{"formula": "AlSnBrCl₄", "sg": "C2/m", "xc": "r2SCAN+rVV10", "main component Vzz of the EFG tensor at Al [×10²¹ V/m²]": 0.81, "Al quadrupolar asymmetry parameter ηQ": 0.82, "abs(CQ) for Al [MHz]": 2.87, "highest pure quadrupole resonance frequency of aluminum [MHz]": 0.781, "main component Vzz of the EFG tensor at Sn [×10²¹ V/m²]": -13.2, "Sn quadrupolar asymmetry parameter ηQ": 0.81}
{"formula": "RaCaOsO6", "sg": "P312", "xc": "r2SCAN", "main component Vzz of the EFG tensor at O [×10²¹ V/m²]": -3.37, "O quadrupolar asymmetry parameter ηQ": 0.87, "abs(CQ) for O [MHz]": 2.09, "highest pure quadrupole resonance frequency of oxygen [MHz]": 0.564}
{"formula": "RbMnCl₃", "sg": "Pm3̄m", "xc": "r2SCAN+U", "CBM effective mass [m_0]": 0.86}
{"formula": "Rh₂In₃(0001) slab", "sg": "P3̄m1", "case": "film 5.5 angstroms in thickness", "xc": "PET-OMAD-S (machine-learned potential)", "surface energy [J m-2]": 1.09}
{"formula": "alpha-LaB₃O₆", "case": "non-spin-polarized", "xc": "r2SCAN", "ρ [g/cm^3]": 4.21, "energy of cohesion [eV/atom]": 6.90, "expt.": "LaB3O6 (C2/c): density 4.2 g/cm³ (single crystal, X-ray density, X-ray diffraction)"}
{"formula": "CsRhNpS3", "sg": "P21/m", "xc": "r2SCAN+rVV10", "Rh-projected spin moment magnitude from a calculation with spin-orbit coupling [μB]": 0.21, "Np-projected spin moment magnitude from a calculation with spin-orbit coupling [μB]": 2.96}
{"formula": "Ca₂LaNbO₆", "sg": "Pc", "case": "Mg substitutional on La (Mg_La), under the most favorable growth conditions for the defect", "xc": "r2SCAN with HSE06 band edges", "energy of defect formation with the Fermi level at the gap centre [eV]": 0.70}
{"formula": "YNi₂RuB", "sg": "P4/mmm", "xc": "r2SCAN", "electron occupation of the 2p subshell per boron atom": 2.7, "occupied B 2p band centre relative to EF [eV]": -4.42}
{"formula": "La₂RuIrB₂N₂", "sg": "P4̄m2", "xc": "r2SCAN", "remark": "metallic, and in good metals electrons carry most of the heat", "B/G": 2.61, "vl [km/s]": 5.54, "transverse wave speed cT [km/s]": 2.79, "mean acoustic wave velocity [km/s]": 3.13, "Debye temp. [K]": 385, "lower limit of lattice thermal conductivity [W m⁻¹ K⁻¹]": 1.1}
{"formula": "AlCu5", "sg": "P2/m", "xc": "SevenNet-l3i5 (machine-learned potential)", "enthalpy of formation [eV/atom]": -0.10}
{"formula": "Ca₃Ni₂O₆", "sg": "I4/mmm", "xc": "r2SCAN+U", "main component Vzz of the EFG tensor at Ni [×10²¹ V/m²]": -0.94, "Ni quadrupolar asymmetry parameter ηQ": 0.00, "abs(CQ) for Ni [MHz]": 3.69, "highest pure quadrupole resonance frequency of nickel [MHz]": 1.85}
{"formula": "non-crystalline Ga₂O₃-ZnO-In₂O₃-SnO₂ (28.6 mol% ZnO, 12.7 mol% SnO₂ and 6.3 mol% In₂O₃, balance Ga₂O₃)", "xc": "r2SCAN+rVV10", "remark": "a learned potential made the glass; this method failed its lab check; its conductivities tend to be low", "harmonic (Allen-Feldman) thermal conductivity at 600 K [W m⁻¹ K⁻¹]": 0.940}
{"formula": "K₃NaRh₂O₆", "sg": "C2/m", "xc": "r2SCAN", "Drude plasma energy ħΩ_p [eV]": 0.43, "root-mean-square Fermi velocity [×10⁵ m/s]": 1.81, "electrical resistivity times electron MFP [×10⁻¹⁶ Ω m²]": 541, "minimum plasma energy ħω_p [eV]": 0.01, "highest plasma frequency ωp in any direction [eV]": 0.53, "ρ × λ (best axis) [×10⁻¹⁶ Ω m²]": 352}
{"formula": "Y₂AuSn", "sg": "P2₁/m", "xc": "r2SCAN", "volume-normalized absorption cross section of a small nanosphere in water (400–700 nm) [μm²/μm³]": 21, "volume-normalized absorption cross section of a small nanosphere in water (700–1350 nm) [μm²/μm³]": 6.7}
{"formula": "Ir₃Pt₄Cu", "sg": "P4/mmm", "xc": "HSE06", "C33 [GPa]": 364.5, "C44 [GPa]": 138.4, "νH": 0.322, "longitudinal acoustic velocity (polycrystalline average) [km/s]": 4.606, "speed of sound (shear waves, polycrystal) [km/s]": 2.362, "Debye characteristic temperature from elastic data [K]": 324.3}
{"formula": "TiW₂NbO₈", "sg": "Pmm2", "case": "Sc substitutional on W (Sc_W) (site 2 of 2), site fraction 1/4", "xc": "r2SCAN", "DOS near EF (about ±0.4 eV) [states/eV per atom]": 0.351}
{"formula": "ScInAl₂O₆", "sg": "P3̄m1", "case": "under 4 GPa", "xc": "PBEsol", "calculated Eg [eV]": 3.10}
{"formula": "wurtzite GaN", "sg": "P63mc", "case": "B on Ga's site next to B on Ga's site", "xc": "HSE06", "complex binding energy for B_Ga⁰ + B_Ga⁺ → (B_Ga–B_Ga)⁺ (> 0 is attractive) [eV]": 0.61, "complex binding energy for B_Ga⁰ + B_Ga⁰ → (B_Ga–B_Ga)⁰ (> 0 is attractive) [eV]": -0.26}
{"formula": "Ca3Zn5S7Se", "sg": "P3m1", "xc": "HLE16", "calculated minimum direct band gap [eV]": 2.922}
{"formula": "HgGa₂Te₃Se", "sg": "P1", "xc": "r2SCAN+rVV10", "mean atoms-in-molecules (AIM) basin volume for Hg [Å^3]": 28.2, "mean atoms-in-molecules (AIM) basin volume for Ga [Å^3]": 17.3, "mean atoms-in-molecules (AIM) basin volume for Te [Å^3]": 38.8, "mean atoms-in-molecules (AIM) basin volume for Se [Å^3]": 32.9}
{"formula": "CrB(010) (Cmcm) grown on AlInAs₂(001) (P4̄m2) [zincblende (100)]", "xc": "r2SCAN+rVV10", "minimum distance across the interface d_min [Å]": 2.43, "interface dipole [eV]": -0.0162}
{"formula": "Sr₂FeUO₆", "sg": "P2₁/c", "xc": "r2SCAN+U", "Sr root mean square displacement (1D RMSD) at 298 K [Å]": 0.090, "Fe root mean square displacement (1D RMSD) at 298 K [Å]": 0.075, "U root mean square displacement (1D RMSD) at 298 K [Å]": 0.062, "O root mean square displacement (1D RMSD) at 298 K [Å]": 0.097}
{"formula": "Tb₂Ti₃Si₄", "sg": "P4₁2₁2", "xc": "r2SCAN", "unscreened intraband plasma energy [eV]": 1.71, "unscreened plasma energy (minimum over polarisation directions) [eV]": 1.31, "energy of the lowest plasmon mode [eV]": 16.96, "solar absorptivity of the opaque material [%]": 50, "luminous transmittance of a 10 nm thick film [%]": 27, "spectral extent of optical hyperbolicity [eV]": 0.00}
{"formula": "RbBrF2", "sg": "P63/mmc", "xc": "CAM-B3LYP+SOC", "calculated minimum direct band gap [eV]": 7.625}
{"formula": "Ca₂IrPtGe₄", "sg": "Amm2", "xc": "r2SCAN", "interband imaginary permittivity ε″ at 3 eV": 11, "interband imaginary permittivity ε″ at 5 eV": 7.9}
{"formula": "spinel CdFe₂O₄", "sg": "Fd3̄m", "xc": "r2SCAN+U", "ρ [g/cm^3]": 5.75, "energy relative to the most stable decomposition products [meV per atom]": 15, "expt.": "density 5.76 g/cm³ (spinel, X-ray density)"}
{"formula": "La₃Cu₄Sb₄(1 0 7) slab", "sg": "Immm", "xc": "r2SCAN", "work function φ [eV]": 3.85}
{"formula": "NbF₄", "sg": "P2₁/c", "case": "lattice parameters set to VF₄ values", "xc": "HSE06", "calculated Eg [eV]": 0.00}
{"formula": "MgSeO₃", "sg": "Pnma", "xc": "r2SCAN+rVV10", "bulk elastic modulus [GPa]": 99}
{"formula": "Ca₁₂MgCu₆", "sg": "Im3̄", "xc": "r2SCAN", "average volume per atom [Å³ per atom]": 29.6}
{"formula": "HfCoGa", "sg": "P-62m", "xc": "r2SCAN", "Hf root mean square displacement (1D RMSD) at 0 K [Å]": 0.030, "Co root mean square displacement (1D RMSD) at 0 K [Å]": 0.040, "Ga root mean square displacement (1D RMSD) at 0 K [Å]": 0.039}
{"formula": "Y₃Ni₈Pd", "sg": "R3m", "xc": "r2SCAN", "shortest Ni–Ni bond length [Å]": 2.44, "closest Y–Ni contact distance [Å]": 2.76, "closest Ni–Pd contact distance [Å]": 2.77}